{"compound": "CdAl4As4Se", "space_group": "R3m", "method": "r2SCAN+rVV10", "magnetic moment per formula unit [μB]": 0.00}
{"compound": "Cr2CuB2", "space_group": "I-4m2", "method": "DFT (r2SCAN)", "total magnetic moment [μB per formula unit]": 0.00}
{"compound": "Pb3Cu8ZnO8", "space_group": "P2/c", "method": "r2SCAN+U", "total spin moment per formula unit [μB]": 0.00}
{"compound": "Cr5Ge3B", "space_group": "P6_3/mcm", "method": "DFT (r2SCAN)", "magnetic moment per formula unit [μB]": 7.49}
{"compound": "Hf6Sn3C4", "space_group": "R3m", "method": "DFT (r2SCAN)", "magnetic moment [μB per formula unit]": 0.00}
{"compound": "Fe2Rh5Si", "space_group": "Pbam", "method": "SOGGA", "total magnetic moment [μB/formula unit]": 8.56}
{"compound": "Mg7Hg4Zn4GeS16", "space_group": "I-4", "method": "r2SCANh", "total spin moment per formula unit [μB]": 0.00}
{"compound": "XeBr2", "space_group": "Pmc2_1", "method": "r2SCAN+rVV10", "net magnetic moment [μB per formula unit]": 0.00}
{"compound": "Hf3PdPtAuAl2Sb", "space_group": "P3m1", "method": "DFT (r2SCAN)", "net moment per formula unit [μB]": 0.00}
{"compound": "InAlO3", "space_group": "P63/mmc", "method": "r2SCAN+rVV10", "net moment [μB/formula unit]": 0.00}
{"compound": "Sc5OsTl3", "space_group": "P63/mcm", "method": "DFT (r2SCAN)", "net moment [μB/formula unit]": 0.00}
{"compound": "PaNi2Al3", "space_group": "P6/mmm", "method": "DFT (r2SCAN)", "total moment μ_tot [μB per formula unit]": 0.00}
{"compound": "ScCo2Cd", "space_group": "C2/m", "method": "r2SCAN+rVV10", "remark": "another spin order may be lower", "net magnetic moment per f.u. [μB]": 1.69}
{"compound": "Bi(OH)2F", "space_group": "P21/m", "method": "r2SCAN+D4", "total magnetic moment [μB/formula unit]": 0.00}
{"compound": "HgNbSe3", "space_group": "P2_1", "method": "r2SCAN+rVV10", "remark": "the magnetic order is undecided", "magnetic moment per formula unit [μB]": 0.89}
{"compound": "Ba2CoZnO2S2", "space_group": "P3m1", "method": "LAK", "remark": "another spin order may be lower", "net magnetic moment [μB per formula unit]": 3.00}
{"compound": "KAg2CoO3", "space_group": "Pnma", "method": "PBE+U", "net magnetic moment per f.u. [μB]": 0.00}
{"compound": "dimorphite (As4S3)", "method": "r2SCAN+rVV10", "magnetic moment [μB per formula unit]": 0.00}
{"compound": "Fe2TeO6", "space_group": "P42/mnm", "method": "r2SCAN+U", "magnetic moment [μB/formula unit]": 0.00}
{"compound": "Fe2Co2Cu5Au3", "space_group": "Cm", "method": "optB88-vdW", "remark": "another spin order may be lower", "total spin moment per formula unit [μB]": 8.73}
{"compound": "C8H16Br2CuN8O2", "space_group": "P21/c", "method": "r2SCAN+rVV10", "magnetic moment [μB/formula unit]": 1.00}
{"compound": "BP", "space_group": "Pa-3", "method": "DFT (r2SCAN)", "net magnetic moment [μB/formula unit]": 0.00}
{"compound": "Cu5Co7", "space_group": "P3m1", "method": "MGGAC", "remark": "another spin order may be lower", "magnetic moment per formula unit [μB]": 13.0}
{"compound": "TmAuGe", "space_group": "P6_3mc", "method": "PBEsol+SOC", "remark": "other calculations of this phase find no net moment", "magnetic moment [μB/formula unit]": 1.30}
{"compound": "Tl2CN2", "space_group": "P-1", "method": "r2SCAN+rVV10", "net magnetic moment [μB per formula unit]": 0.00}
{"compound": "Co7Pt", "space_group": "Immm", "method": "DFT (PBEsol)", "remark": "another spin order may be lower", "total spin moment [μB per formula unit]": 11.86}
{"compound": "MnO", "space_group": "Cmc2_1", "method": "optB88-vdW+U+SOC", "total magnetic moment per formula unit [μB]": 0.00}
{"compound": "Lu4Sc2IrO12", "space_group": "P1", "method": "DFT (PBEsol)", "remark": "another spin order may be lower", "magnetic moment [μB/formula unit]": 3.00}
{"compound": "Cu3MgFe2O8", "space_group": "C2/m", "method": "r2SCAN+U", "net moment per formula unit [μB]": 7.0}
{"compound": "Hf2Fe", "space_group": "Fd-3m", "method": "DFT (r2SCAN)", "net magnetic moment per f.u. [μB]": 0.00}
{"compound": "Ca2Ag2MnNi7", "space_group": "Pm", "method": "MS-PBEl", "remark": "another spin order may be lower", "total magnetic moment per formula unit [μB]": 6.76}
{"compound": "spinel CaY2S4", "method": "DFT (r2SCAN)", "magnetic moment [μB/formula unit]": 0.00}